Computed values

With r2SCAN+rVV10 with HSE06 band edges, we obtain for Tb on Cu's site in CuSbS3 (space group R-3) (in the growth that favours it most) (remark: further charges may be stable) a formation energy with Fermi level at valence band top (charge +2) of -0.27 eV, a formation energy with Fermi level at valence band top (charge +1) of 0.56 eV and a formation energy with Fermi level at valence band top (charge 0) of 1.42 eV. With r2SCAN+rVV10 with HSE06 band edges, we obtain for interstitial S in 2H-WS2 (space group P63/mmc) (in the growth that favours it most) (remark: further charges may be stable) a formation energy with Fermi level at valence band top (charge 0) of 3.26 eV, a formation energy with Fermi level at valence band top (charge -1) of 5.45 eV and a formation energy with Fermi level at valence band top (charge -2) of 6.80 eV. With r2SCAN with HSE06 band edges, we obtain for F_O in ordered Ga₁.₅Al₀.₅O₃ (space group No. 2) (2i site at (0.23, 0.33, 0.39), under the growth conditions most favorable for the defect) (remark: further charges may be stable) a formation energy with Fermi level at valence band top (charge +1) of -2.65 eV and a formation energy with Fermi level at valence band top (charge -1) of 6.89 eV. Calculations on Sc vacancy in BiScO4 (space group Cmmm) (in equilibrium with the phases into which the crystal would decompose) with r2SCAN with HSE06 band edges yield a formation energy with Fermi level at valence band top (charge +3) of 2.26 eV, a formation energy with Fermi level at valence band top (charge +2) of 3.05 eV, a formation energy with Fermi level at valence band top (charge +1) of 3.95 eV, a formation energy with Fermi level at valence band top (charge -1) of 6.91 eV, a formation energy with Fermi level at valence band top (charge -2) of 8.98 eV and a formation energy with Fermi level at valence band top (charge -3) of 9.71 eV. Calculations on Ta on La's site in monoclinic LaTaO4 (space group P21/c) (in the growth that favours it most) with r2SCAN with HSE06 band edges (remark: further charges may be stable) yield a formation energy with Fermi level at valence band top (charge +2) of -6.53 eV and a formation energy with Fermi level at valence band top (charge +1) of -2.23 eV. With r2SCAN with HSE06 band edges, we obtain for Hᵢ in Ba₂AgSi₃ (space group No. 70) (under the most favorable growth conditions for the defect) a formation energy with Fermi level at valence band top (charge +1) of 0.53 eV, a formation energy with Fermi level at valence band top (charge 0) of 0.69 eV and a formation energy with Fermi level at valence band top (charge -1) of 1.14 eV. Calculations on Al_Sb in SbPS₄ (space group No. 2) (2i site at (0.41, 0.48, 0.84), under the growth conditions most favorable for the defect) with r2SCAN+rVV10 with HSE06 band edges (remark: further charges may be stable) yield a formation energy with Fermi level at valence band top (charge 0) of 0.41 eV. With r2SCAN+rVV10 with HSE06 band edges, we obtain for Sn_In in Cu₂InAlTe₄ (space group No. 121) (under the most favorable growth conditions for the defect) a formation energy with Fermi level at valence band top (charge +1) of 0.03 eV, a formation energy with Fermi level at valence band top (charge 0) of 0.68 eV and a formation energy with Fermi level at valence band top (charge -1) of 1.68 eV. Calculations on I_Te in Bi₃SbTe₆ (space group No. 166) (Wyckoff position 3a at (0, 0, 0), chemical potentials most favourable to the defect) with r2SCAN+rVV10 with HSE06 band edges (remark: further charges may be stable) yield a formation energy with Fermi level at valence band top (charge 0) of 1.08 eV. With r2SCAN with HSE06 band edges, we obtain for Bi_Sr in SrBi₆O₄(PO₄)₄ (space group No. 2) (under the most favorable growth conditions for the defect) a formation energy with Fermi level at valence band top (charge +1) of -3.58 eV, a formation energy with Fermi level at valence band top (charge 0) of 0.21 eV and a formation energy with Fermi level at valence band top (charge -1) of 4.46 eV. With r2SCAN with HSE06 band edges, we obtain for Si_Ga in ZnGa₂GeN₄ (space group No. 121) (at the chemical potentials of the host's decomposition phases) a formation energy with Fermi level at valence band top (charge +1) of -1.44 eV and a formation energy with Fermi level at valence band top (charge 0) of 1.53 eV. With r2SCAN+rVV10 with HSE06 band edges, we obtain for interstitial As in Ca5Sn2As6 (space group Pbam) (in the growth that favours it most) a formation energy with Fermi level at valence band top (charge +1) of 1.58 eV, a formation energy with Fermi level at valence band top (charge 0) of 1.50 eV and a formation energy with Fermi level at valence band top (charge -1) of 1.63 eV. Calculations on Hᵢ in MgS₂O₇ (space group No. 2) (under the most favorable growth conditions for the defect) with r2SCAN with HSE06 band edges yield a formation energy with Fermi level at valence band top (charge +1) of -1.72 eV and a formation energy with Fermi level at valence band top (charge -1) of 4.98 eV. Calculations on V_As in BaZnAsF (space group No. 129) (under the most favorable growth conditions for the defect) with r2SCAN with HSE06 band edges yield a formation energy with Fermi level at valence band top (charge +3) of 0.90 eV, a formation energy with Fermi level at valence band top (charge +2) of 1.12 eV, a formation energy with Fermi level at valence band top (charge +1) of 0.85 eV, a formation energy with Fermi level at valence band top (charge 0) of 1.82 eV and a formation energy with Fermi level at valence band top (charge -1) of 2.98 eV. With r2SCAN with HSE06 band edges, we obtain for Zr on La's site in Li5La5Si4N12 (space group P-4b2) (site 2d at 0 0.5 0.5, in the growth that favours it most) (remark: further charges may be stable) a formation energy with Fermi level at valence band top (charge +1) of -1.00 eV, a formation energy with Fermi level at valence band top (charge 0) of 2.21 eV and a formation energy with Fermi level at valence band top (charge -1) of 5.79 eV. With r2SCAN with HSE06 band edges, we obtain for Ho on Ca's site in CaZr2TeO8 (space group Cmmm) (in the growth that favours it most) a formation energy with Fermi level at valence band top (charge +1) of -2.06 eV and a formation energy with Fermi level at valence band top (charge -1) of 4.24 eV. With r2SCAN with HSE06 band edges, we obtain for Li on Cd's site in CdZnS2 (space group Pmc21) (in the growth that favours it most) a formation energy with Fermi level at valence band top (charge +1) of 1.08 eV, a formation energy with Fermi level at valence band top (charge 0) of 1.15 eV and a formation energy with Fermi level at valence band top (charge -1) of 1.40 eV. With r2SCAN with HSE06 band edges, we obtain for Cl_O in AuOF (space group No. 148) (at the chemical potentials of the host's decomposition phases) (remark: further charges may be stable) a formation energy with Fermi level at valence band top (charge 0) of 2.39 eV and a formation energy with Fermi level at valence band top (charge -1) of 5.30 eV. Calculations on Cu_K in KCu₄AsS₄ (space group No. 4) (under the most favorable growth conditions for the defect) with r2SCAN with HSE06 band edges (remark: further charges may be stable) yield a formation energy with Fermi level at valence band top (charge 0) of 0.95 eV, a formation energy with Fermi level at valence band top (charge -1) of 2.75 eV and a formation energy with Fermi level at valence band top (charge -2) of 4.36 eV. With r2SCAN with HSE06 band edges, we obtain for Ga_Si in orthorhombic BaSi₂ (Wyckoff position 4c at (0.41, 0.25, 0.59), growth conditions giving the defect its lowest formation energy) a formation energy with Fermi level at valence band top (charge -1) of 1.40 eV. Calculations on Li_Ca in burpalite (Na₂CaZrSi₂O₇F₂) (under the most favorable growth conditions for the defect) with r2SCAN with HSE06 band edges (remark: further charges may be stable) yield a formation energy with Fermi level at valence band top (charge 0) of 1.51 eV and a formation energy with Fermi level at valence band top (charge -1) of 3.59 eV. With r2SCAN+rVV10 with HSE06 band edges, we obtain for Sn_In in AgCd₂InS₄ (space group No. 121) (under the most favorable growth conditions for the defect) (remark: further charges may be stable) a formation energy with Fermi level at valence band top (charge +1) of -0.62 eV and a formation energy with Fermi level at valence band top (charge -1) of 3.07 eV. Calculations on interstitial O in BaAl4O7 (space group Pnma) (in the growth that favours it most) with r2SCAN with HSE06 band edges (remark: further charges may be stable) yield a formation energy with Fermi level at valence band top (charge 0) of 2.43 eV, a formation energy with Fermi level at valence band top (charge -1) of 5.03 eV and a formation energy with Fermi level at valence band top (charge -2) of 7.76 eV. Calculations on Hf_Ga in wurtzite GaN (space group No. 186) (under the most favorable growth conditions for the defect) with r2SCAN with HSE06 band edges (remark: further charges may be stable) yield a formation energy with Fermi level at valence band top (charge +1) of -1.25 eV and a formation energy with Fermi level at valence band top (charge 0) of 1.92 eV. Calculations on V_Mg in ordered Mg₀.₁₂₅Cd₀.₈₇₅O (space group No. 156) (under the most favorable growth conditions for the defect) with r2SCAN with HSE06 band edges (remark: further charges may be stable) yield a formation energy with Fermi level at valence band top (charge -2) of 6.52 eV. Calculations on O on F's site in K3Zn2F7 (space group I4/mmm) (site 8g at 0 0.5 0.09, in the growth that favours it most) with r2SCAN with HSE06 band edges yield a formation energy with Fermi level at valence band top (charge +1) of 0.63 eV, a formation energy with Fermi level at valence band top (charge 0) of 1.80 eV and a formation energy with Fermi level at valence band top (charge -1) of 4.87 eV. With r2SCAN with HSE06 band edges, we obtain for F on O's site in Sr2ZnO3 (space group Pnma) (site 4c at 0.17 0.25 0.77, in the growth that favours it most) (remark: further charges may be stable) a formation energy with Fermi level at valence band top (charge +1) of -2.22 eV and a formation energy with Fermi level at valence band top (charge -1) of 6.60 eV. With r2SCAN+rVV10 with HSE06 band edges, we obtain for Se_S in Ge₃SeS₂ (space group No. 11) (2e (0.73, 0.25, 0.95), under optimal growth conditions for forming this defect) a formation energy with Fermi level at valence band top (charge 0) of -0.02 eV. With r2SCAN+rVV10 with HSE06 band edges, we obtain for Hgᵢ in Na₄HgP₂ (space group No. 166) (under the most favorable growth conditions for the defect) a formation energy with Fermi level at valence band top (charge +2) of 0.17 eV, a formation energy with Fermi level at valence band top (charge +1) of 0.52 eV and a formation energy with Fermi level at valence band top (charge 0) of 0.60 eV. With r2SCAN with HSE06 band edges, we obtain for Al vacancy in GaAlP2 (space group P-4m2) (in the growth that favours it most) (remark: further charges may be stable) a formation energy with Fermi level at valence band top (charge -3) of 7.56 eV. With r2SCAN with HSE06 band edges, we obtain for V_Se in Sr₂Zn₂O₂SeS (space group No. 156) (under the most favorable growth conditions for the defect) a formation energy with Fermi level at valence band top (charge +2) of -1.37 eV, a formation energy with Fermi level at valence band top (charge +1) of 0.40 eV, a formation energy with Fermi level at valence band top (charge 0) of 1.71 eV, a formation energy with Fermi level at valence band top (charge -1) of 4.63 eV and a formation energy with Fermi level at valence band top (charge -2) of 8.09 eV. Calculations on Seᵢ in Cd₃SeS₂ (space group No. 43) (under the most favorable growth conditions for the defect) with r2SCAN+rVV10 with HSE06 band edges yield a formation energy with Fermi level at valence band top (charge +2) of 0.78 eV, a formation energy with Fermi level at valence band top (charge +1) of 1.17 eV, a formation energy with Fermi level at valence band top (charge 0) of 1.70 eV and a formation energy with Fermi level at valence band top (charge -1) of 4.57 eV.